Calculated properties

When K$_2$SO$_4$ (Pnma, no. 62) is calculated with r²SCAN+D4, the elastic constant C33 is 64.4 GPa, the elastic constant C44 is 15.2 GPa and the elastic constant C66 is 21.7 GPa. When Hf$_5$Fe$_4$Ga intermetallic (P4/mmm, no. 123) is calculated with DFT (r2SCAN) (remark: doubtful), the elastic constant C33 is 179.2 GPa, the elastic constant C44 is 69.41 GPa, the Poisson's ratio (Hill average) is 0.194, the longitudinal speed of sound in a polycrystal is 3.826 km/s, the transverse speed of sound in a polycrystal is 2.358 km/s and the elastic Debye temperature is 306.6 K. When the lanthanum zirconium boride LaZrB$_4$ (P6/mmm, no. 191) is calculated with DFT (r2SCAN), the elastic constant C33 is 384.1 GPa, the elastic constant C44 is 172.1 GPa, the Poisson's ratio (Hill average) is 0.136, the longitudinal speed of sound in a polycrystal is 7.983 km/s, the transverse speed of sound in a polycrystal is 5.184 km/s and the elastic Debye temperature is 740.1 K. We ran RPBE on wolframite-type MgWO$_4$ and found that its elastic constant C33 is 252 GPa, its elastic constant C44 is 51.7 GPa and its elastic constant C66 is 20.3 GPa. We ran PBE+D3 on Na3Li(SO4)2·6H2O (R3c) and found that its elastic constant C33 is 57.9 GPa, its elastic constant C44 is 14.8 GPa and its elastic constant C66 is 17.0 GPa. We ran rVV10 on ReW$_3$Se$_7$Te (P3m1, no. 156) and found that its elastic constant C33 is 54.77 GPa, its elastic constant C44 is 13.65 GPa and its Poisson's ratio (Hill average) is 0.241. We ran DFT (PBEsol) on the titanium zinc nitride Ti$_4$ZnN$_3$ (P6$_3$/mmc, no. 194) and found that its elastic constant C33 is 321.5 GPa, its elastic constant C44 is 116.0 GPa and its Poisson's ratio (Hill average) is 0.239. We ran DFT (PBEsol) on ZrNb2Si2 (P4/mbm) and found that its elastic constant C33 is 301.3 GPa, its elastic constant C44 is 126.4 GPa, its Poisson's ratio (Hill average) is 0.230, its longitudinal speed of sound in a polycrystal is 7.127 km/s, its transverse speed of sound in a polycrystal is 4.220 km/s and its elastic Debye temperature is 548.4 K. We ran DFT (PBEsol) on the titanium copper nitride Ti$_3$CuN$_2$ (P6$_3$/mmc, no. 194) and found that its elastic constant C33 is 282.4 GPa, its elastic constant C44 is 60.28 GPa, its Poisson's ratio (Hill average) is 0.311, its longitudinal speed of sound in a polycrystal is 7.273 km/s, its transverse speed of sound in a polycrystal is 3.810 km/s and its elastic Debye temperature is 566.4 K. We ran DFT (r2SCAN) on MgHf2B6 (P6/mmm) (on the lattice of MgTi2B6) and found that its elastic constant C33 is 603.6 GPa, its elastic constant C44 is 282.6 GPa, its Poisson's ratio (Hill average) is 0.171, its longitudinal speed of sound in a polycrystal is 8.641 km/s, its transverse speed of sound in a polycrystal is 5.445 km/s and its elastic Debye temperature is 864.5 K. We ran optB86b-vdW on rhombohedral Sb$_2$Te$_3$ and found that its elastic constant C33 is 41.6 GPa, its elastic constant C44 is 29.0 GPa and its elastic constant C66 is 28.5 GPa. When Mg$_3$SeTe$_2$ (I$\bar{4}$m2, no. 119) is calculated with DFT (PBEsol), the elastic constant C33 is 47.06 GPa, the elastic constant C44 is 17.58 GPa, the Poisson's ratio (Hill average) is 0.358, the longitudinal speed of sound in a polycrystal is 3.928 km/s, the transverse speed of sound in a polycrystal is 1.848 km/s and the elastic Debye temperature is 197.6 K. We ran r²SCAN+U on the manganese oxide Mn$_3$O$_4$ (I4$_1$/amd, no. 141) and found that its elastic constant C33 is 169 GPa, its elastic constant C44 is 53.8 GPa and its elastic constant C66 is 25.3 GPa. When the lithium aluminum sulfide LiAlS$_2$ (I$\bar{4}$2d, no. 122) is calculated with DFT-LDA, the elastic constant C33 is 69.22 GPa, the elastic constant C44 is 35.82 GPa, the Poisson's ratio (Hill average) is 0.309, the longitudinal speed of sound in a polycrystal is 6.241 km/s, the transverse speed of sound in a polycrystal is 3.282 km/s and the elastic Debye temperature is 409.2 K. When Ca$_2$Ni$_3$CuSnSi (P3m1, no. 156) (on the lattice of Ca2Ni3CuSiGe) is calculated with DFT (PBEsol), the elastic constant C33 is 102.3 GPa, the elastic constant C44 is 25.05 GPa, the Poisson's ratio (Hill average) is 0.296, the longitudinal speed of sound in a polycrystal is 4.993 km/s, the transverse speed of sound in a polycrystal is 2.688 km/s and the elastic Debye temperature is 347.3 K.